Computed values

SCAN+rVV10 predicts that Ba₂FePbS₆ [P4/mmm, #123] has a density of states within about 0.2 eV of the Fermi energy of 0.521 states/eV per atom, a spin polarization near the Fermi level of -21.52 % and a largest local magnetic moment (spin contribution) of 3.180 μ_B.